First-principles data

Crystal & Space group & Method & Result \\
\hline
NbRuRhAu & Pmmm & r2SCAN meta-GGA & energy above hull 67 meV/atom; cohesive energy 5.65 eV/atom; states at Fermi level 0.71 per eV per atom; unenhanced Sommerfeld coefficient 6.68 mJ/(mol K²); density 13.45 g/cm³; formation energy with spin-orbit coupling -0.277 eV/atom \\
tetragonal Sc$_{2}$V$_{2}$Ge$_{2}$N & I4/mmm, tetragonal & r2SCAN meta-GGA & energy above hull 50 meV/atom; cohesive energy 5.30 eV/atom; states at Fermi level 0.54 per eV per atom; unenhanced Sommerfeld coefficient 8.89 mJ/(mol K²); density 5.28 g/cm³ \\